Computed values

compound & symmetry & case & method & result \\
\hline
YS on an InGaP$_2$(001) substrate & - & - & r2SCAN & interfacial energy 0.15 J m⁻² \\
CuIn$_5$Se$_8$ & P$\bar{4}$2m & - & r2SCAN+rVV10 & Cu root mean square displacement (1D RMSD) at 298 K 0.158 Å; In root mean square displacement (1D RMSD) at 298 K 0.119 Å; Se root mean square displacement (1D RMSD) at 298 K 0.119 Å \\
ZnTlAlSe$_3$Te & P1 & (001) biaxial strain, ε = -1% & PET-MAD-S 1.6 (machine-learned potential) & V/N 28 A^3/atom \\
ordered VW$_{0.5}$Mo$_{2.5}$ & I4/mmm & - & r2SCAN & electronic density of states at the Fermi level N(E$_F$) 0.43 per eV per atom \\
Co5MnSe8 & F-43m & - & r2SCAN & width of the fully spin-polarized energy window below the VBM 0.20 eV; width of the fully spin-polarized energy window above the CBM 0.30 eV \\
Rb$_2$AgBr$_3$ & Pnma & - & HSE06 & calculated band-gap energy 4.0 eV \\
GdTa3O9 & P21/m & - & r2SCAN & zz component of the Gd electric-field-gradient tensor in its principal axis system 11.5 ×10²¹ V/m²; EFG asymmetry (Gd) 0.22; magnitude of e²qQ/h at the Gd site 353 MHz; highest nuclear quadrupole resonance frequency of gadolinium 178 MHz \\
Sc2YAl2N5 & R-3m & - & PBEsol & heat of formation -1.6 eV atom⁻¹ \\